Crystal  Space group  Functional  Result
NaBiCu2F8  I422  r²SCAN+U  mean atoms-in-molecules (AIM) basin volume for Na 8.0 Å³; mean atoms-in-molecules (AIM) basin volume for Bi 15.7 Å³; mean atoms-in-molecules (AIM) basin volume for Cu 10.2 Å³; mean atoms-in-molecules (AIM) basin volume for F 13.6 Å³
cubic YAg3Ti4O12  Im-3  r2SCAN  mean atoms-in-molecules (AIM) basin volume for Ag 14.8 Å³; mean atoms-in-molecules (AIM) basin volume for Y 12.2 Å³; mean atoms-in-molecules (AIM) basin volume for Ti 6.8 Å³; mean atoms-in-molecules (AIM) basin volume for O 11.3 Å³
hexagonal Zr5Ge3B  P6_3/mcm  r2SCAN  mean atoms-in-molecules (AIM) basin volume for Zr 15.0 Å³; mean atoms-in-molecules (AIM) basin volume for Ge 24.3 Å³; mean atoms-in-molecules (AIM) basin volume for B 14.6 Å³
tetragonal KNaGdTaO5  P4/nmm  r2SCAN  mean atoms-in-molecules (AIM) basin volume for K 19.9 Å³; mean atoms-in-molecules (AIM) basin volume for Na 8.0 Å³; mean atoms-in-molecules (AIM) basin volume for Gd 14.3 Å³; mean atoms-in-molecules (AIM) basin volume for Ta 10.4 Å³; mean atoms-in-molecules (AIM) basin volume for O 15.9 Å³
orthorhombic PtOF2  Pca2_1  r²SCAN+rVV10  mean atoms-in-molecules (AIM) basin volume for Pt 11.9 Å³; mean atoms-in-molecules (AIM) basin volume for O 9.1 Å³; mean atoms-in-molecules (AIM) basin volume for F 12.1 Å³
Ni8ZnGe2  C2/m  r2SCAN  mean atoms-in-molecules (AIM) basin volume for Ni 11.0 Å³; mean atoms-in-molecules (AIM) basin volume for Zn 11.0 Å³; mean atoms-in-molecules (AIM) basin volume for Ge 12.4 Å³
monoclinic Ba3IrIn3  C2/m  r2SCAN  mean atoms-in-molecules (AIM) basin volume for Ba 31.9 Å³; mean atoms-in-molecules (AIM) basin volume for Ir 31.5 Å³; mean atoms-in-molecules (AIM) basin volume for In 38.1 Å³
Cr5(PO4)4  P-1  r²SCAN+U  mean atoms-in-molecules (AIM) basin volume for Cr 10.0 Å³; mean atoms-in-molecules (AIM) basin volume for P 2.8 Å³; mean atoms-in-molecules (AIM) basin volume for O 14.7 Å³
Ba4FeRuO8  Cmmm  r²SCAN+U  mean atoms-in-molecules (AIM) basin volume for Ba 23.0 Å³; mean atoms-in-molecules (AIM) basin volume for Fe 7.7 Å³; mean atoms-in-molecules (AIM) basin volume for Ru 9.7 Å³; mean atoms-in-molecules (AIM) basin volume for O 13.4 Å³
orthorhombic RhGeO4  Cmmm  r2SCAN  mean atoms-in-molecules (AIM) basin volume for Rh 10.5 Å³; mean atoms-in-molecules (AIM) basin volume for Ge 6.3 Å³; mean atoms-in-molecules (AIM) basin volume for O 10.7 Å³
triclinic C16H28N2NiO10S4  P-1  r²SCAN+rVV10  mean atoms-in-molecules (AIM) basin volume for N 10.3 Å³; mean atoms-in-molecules (AIM) basin volume for H 4.6 Å³; mean atoms-in-molecules (AIM) basin volume for Ni 13.8 Å³; mean atoms-in-molecules (AIM) basin volume for C 7.2 Å³; mean atoms-in-molecules (AIM) basin volume for O 17.5 Å³; mean atoms-in-molecules (AIM) basin volume for S 27.1 Å³
KCuMgSe2  P2/c  r²SCAN+rVV10  mean atoms-in-molecules (AIM) basin volume for K 22.5 Å³; mean atoms-in-molecules (AIM) basin volume for Cu 19.3 Å³; mean atoms-in-molecules (AIM) basin volume for Mg 6.3 Å³; mean atoms-in-molecules (AIM) basin volume for Se 39.0 Å³
tetragonal NbNi12Si3  P4/mmm  r2SCAN  mean atoms-in-molecules (AIM) basin volume for Nb 11.8 Å³; mean atoms-in-molecules (AIM) basin volume for Ni 10.7 Å³; mean atoms-in-molecules (AIM) basin volume for Si 11.0 Å³
rhombohedral K4Y3ScO8  R-3m  r2SCAN  mean atoms-in-molecules (AIM) basin volume for K 18.1 Å³; mean atoms-in-molecules (AIM) basin volume for Y 12.6 Å³; mean atoms-in-molecules (AIM) basin volume for Sc 9.0 Å³; mean atoms-in-molecules (AIM) basin volume for O 15.9 Å³
La2Zn2In  P4/mbm  r2SCAN  mean atoms-in-molecules (AIM) basin volume for La 25.7 Å³; mean atoms-in-molecules (AIM) basin volume for Zn 22.3 Å³; mean atoms-in-molecules (AIM) basin volume for In 32.2 Å³
monoclinic C14H16ClNO2  P2_1  r²SCAN+rVV10  mean atoms-in-molecules (AIM) basin volume for C 8.8 Å³; mean atoms-in-molecules (AIM) basin volume for H 6.6 Å³; mean atoms-in-molecules (AIM) basin volume for O 16.4 Å³; mean atoms-in-molecules (AIM) basin volume for N 10.4 Å³; mean atoms-in-molecules (AIM) basin volume for Cl 29.9 Å³
Cu2AuZnAl  P21/m  r2SCAN  mean atoms-in-molecules (AIM) basin volume for Cu 13.7 Å³; mean atoms-in-molecules (AIM) basin volume for Au 25.7 Å³; mean atoms-in-molecules (AIM) basin volume for Zn 13.9 Å³; mean atoms-in-molecules (AIM) basin volume for Al 8.1 Å³
hexagonal Sc4BiP3  P6_3/mmc  r2SCAN  mean atoms-in-molecules (AIM) basin volume for Sc 11.1 Å³; mean atoms-in-molecules (AIM) basin volume for Bi 36.9 Å³; mean atoms-in-molecules (AIM) basin volume for P 27.8 Å³
hexagonal Sr2Ca2Zn3Si5  P-6m2  r2SCAN  mean atoms-in-molecules (AIM) basin volume for Sr 19.6 Å³; mean atoms-in-molecules (AIM) basin volume for Ca 14.2 Å³; mean atoms-in-molecules (AIM) basin volume for Zn 20.1 Å³; mean atoms-in-molecules (AIM) basin volume for Si 27.7 Å³
hexagonal TlInBi  P-6m2  r²SCAN+rVV10  mean atoms-in-molecules (AIM) basin volume for Tl 28.1 Å³; mean atoms-in-molecules (AIM) basin volume for In 27.3 Å³; mean atoms-in-molecules (AIM) basin volume for Bi 32.4 Å³
tetragonal dimagnesium cobalt pentahydride  -  r2SCAN  mean atoms-in-molecules (AIM) basin volume for Mg 5.6 Å³; mean atoms-in-molecules (AIM) basin volume for Co 15.3 Å³; mean atoms-in-molecules (AIM) basin volume for H 7.4 Å³
tetragonal Ra4AmO5  I4  r2SCAN  mean atoms-in-molecules (AIM) basin volume for Ra 28.6 Å³; mean atoms-in-molecules (AIM) basin volume for Am 22.8 Å³; mean atoms-in-molecules (AIM) basin volume for O 17.0 Å³
TiNiRhPd  Pmmm  r2SCAN  mean atoms-in-molecules (AIM) basin volume for Ti 9.1 Å³; mean atoms-in-molecules (AIM) basin volume for Ni 12.0 Å³; mean atoms-in-molecules (AIM) basin volume for Rh 16.5 Å³; mean atoms-in-molecules (AIM) basin volume for Pd 16.1 Å³
monoclinic La2TiVO6  P2_1/c  r²SCAN+U  mean atoms-in-molecules (AIM) basin volume for La 17.6 Å³; mean atoms-in-molecules (AIM) basin volume for Ti 6.7 Å³; mean atoms-in-molecules (AIM) basin volume for V 9.0 Å³; mean atoms-in-molecules (AIM) basin volume for O 12.2 Å³
hexagonal Rh7B3  P6_3mc  r2SCAN  mean atoms-in-molecules (AIM) basin volume for Rh 13.8 Å³; mean atoms-in-molecules (AIM) basin volume for B 6.3 Å³
rhombohedral ordered Hf0.25Zr0.75N  R-3m  r2SCAN  mean atoms-in-molecules (AIM) basin volume for Hf 11.0 Å³; mean atoms-in-molecules (AIM) basin volume for Zr 11.5 Å³; mean atoms-in-molecules (AIM) basin volume for N 12.5 Å³
Ti8Si2Sb  C2/m  r2SCAN  mean atoms-in-molecules (AIM) basin volume for Ti 13.3 Å³; mean atoms-in-molecules (AIM) basin volume for Si 23.6 Å³; mean atoms-in-molecules (AIM) basin volume for Sb 29.9 Å³
tetragonal V4Ru5Pd  P4/mmm  r2SCAN  mean atoms-in-molecules (AIM) basin volume for V 9.0 Å³; mean atoms-in-molecules (AIM) basin volume for Ru 16.9 Å³; mean atoms-in-molecules (AIM) basin volume for Pd 16.4 Å³
rhombohedral Cs3Co2Cl8  R-3m  r²SCAN+U+rVV10  mean atoms-in-molecules (AIM) basin volume for Cs 37.6 Å³; mean atoms-in-molecules (AIM) basin volume for Co 12.0 Å³; mean atoms-in-molecules (AIM) basin volume for Cl 34.1 Å³
hexagonal Ta4AlC3  P6_3/mmc  r2SCAN  mean atoms-in-molecules (AIM) basin volume for Ta 13.1 Å³; mean atoms-in-molecules (AIM) basin volume for Al 16.4 Å³; mean atoms-in-molecules (AIM) basin volume for C 11.0 Å³
monoclinic Cd3O2F2  P2_1/c  r2SCAN  mean atoms-in-molecules (AIM) basin volume for Cd 16.4 Å³; mean atoms-in-molecules (AIM) basin volume for O 14.6 Å³; mean atoms-in-molecules (AIM) basin volume for F 14.6 Å³
orthorhombic Sc3Al5  Cmcm  r2SCAN  mean atoms-in-molecules (AIM) basin volume for Sc 12.4 Å³; mean atoms-in-molecules (AIM) basin volume for Al 22.5 Å³